{"formula": "cubic RuSi (110) grown on cubic Si (110)", "xc": "r²SCAN+rVV10", "W_sep [J m⁻²]": 3.07, "d_min (film–substrate) [Å]": 2.25, "interface dipole [eV]": 0.34}